formula; symmetry; case; functional; result
anatase titanium dioxide; -; vanadium hopping between interstitial positions, net charge +5; HSE06; 3D migration energy barrier Em 1.85 eV
Y2FeCrO6; P21/c; temperature: 300; r2SCAN; "four-phonon scattering fraction for heat-carrying modes at 300 K from the Boltzmann transport equation with r2SCAN 6.2 %; r2SCAN BTE mean free path Λ50 at 50% thermal conductivity accumulation at 300 K 52.6 nm"
tetragonal ordered BaPt2Sn0.5Ge1.5; #115; -; r2SCAN; resistivity × MFP, worst axis 40.3 ×10⁻¹⁶ Ω m²
calcite-type lutetium borate; -; -; r2SCAN; "u_rms of Lu along c at 298 K 0.068 angstrom; rms displacement of Lu perpendicular to c at 298 K 0.071 angstrom; u_rms of B along c at 298 K 0.080 angstrom; rms displacement of B perpendicular to c at 298 K 0.069 angstrom; u_rms of O along c at 298 K 0.097 angstrom; rms displacement of O perpendicular to c at 298 K 0.079 angstrom"
tetragonal Mo4VNb; #123; -; r2SCAN; "elastic tensor component C11 442 GPa; elastic tensor component C12 144 GPa; elastic tensor component C13 148 GPa; elastic tensor component C33 427 GPa; elastic tensor component C44 77.2 GPa; elastic tensor component C66 81.7 GPa"
NaSH·H2O; C2/m; -; r2SCAN+rVV10; "minimum O–H interatomic distance 0.99 angstrom; minimum H–S interatomic distance 1.35 angstrom; minimum Na–O interatomic distance 2.31 angstrom"
monoclinic PbHfCa2O6; #14; -; PBEsol; Debye characteristic temperature from elastic data 452.0 K
tetragonal Co2Zr2GeSb; #122; -; PBEsol; D(E) averaged from about 0.4 eV below to about 0.4 eV above EF 1.172 states/eV per atom